crystal & symmetry & method & result \\
\hline
Cu5InZn4 & P4/mmm & r2SCAN+D3(BJ) & conventional cell volume 129.6 Å³; number of formula units Z 1 \\
LiGaCl4 & C2/m & PET-OMAD-S+D3(BJ) (machine-learned potential) & conventional cell volume 237.1 Å³; number of formula units Z 2 \\
hafnium monosulfide (HfS) & I4_1md & MS1 & conventional cell volume 135.3 Å³; number of atoms in the cell 8; volume per atom 16.91 Å³ \\
As2B4GaN3 & Cm & PET-OMAD-S+D3(BJ) (machine-learned potential) & conventional cell volume 256.0 Å³; number of formula units Z 2 \\
Pb4S2SeTe & Pm & LDA & conventional cell volume (8 atoms) 219.4 Å³; volume per atom 27.42 Å³ \\
Pb2ZnH6 & I4/mmm & LDA & conventional cell volume 196.0 Å³; number of atoms in the cell 18 \\
S5Se3W4 & P3m1 & PBE+D3(BJ) & conventional cell volume 219.5 Å³; number of atoms in the cell 12 \\
VCoNiAl & F-43m & r²SCAN & conventional cell volume 191.7 Å³; number of atoms in the cell 16; volume per atom 11.98 Å³ \\
Cd2Hg6S5Se3 & P3m1 & vdW-DF2 & conventional cell volume 494.4 Å³; number of formula units Z 1; volume per atom 30.90 Å³ \\
Hf3Ir6LiMg2 & Immm & r2SCAN+rVV10 & conventional cell volume (24 atoms) 372.9 Å³ \\
Al3Ga5O20Si4 & P1 & SevenNet-0 (machine-learned potential) & conventional cell volume (32 atoms) 376.3 Å³ \\
MgSnZnZr & Pmmm & r²SCAN & conventional cell volume (4 atoms) 78.25 Å³; volume per atom 19.56 Å³ \\
Cu5S4Se & R3m & PET-MAD-S 1.6 (machine-learned potential) & conventional cell volume (hexagonal axes) 533.3 Å³; number of formula units Z 3; volume per atom 17.78 Å³ \\
NiTa3 & Pm-3n & MACE-MPA-0 (machine-learned potential) & conventional cell volume (Z = 2) 129.1 Å³; volume per atom 16.13 Å³ \\
NbTa3W2 & P4/mmm & SG4 & conventional cell volume (6 atoms) 101.6 Å³ \\
CdZnO2 & P3m1 & PBEsol & conventional cell volume 55.21 Å³; number of formula units Z 1 \\